Compound	Space group	Case	Theory	Remark	ω_max(Γ) [cm^-1]
ZrN	Fm3̄m, no. 225	using the TiN cell parameters	SevenNet-l3i5 (machine-learned potential)	without LO-TO splitting	696